Simulation summary

derived from AMSET without the carriers' screening of phonons (r²SCAN's bands fitted to HSE06's, with spin-orbit coupling), and from the phonons' Boltzmann equation (r²SCAN) run on LiBO2 in I-42d finished: peak dimensionless figure of merit for electron carriers at 300 K with the calculated phonon thermal conductivity κph = 0.0029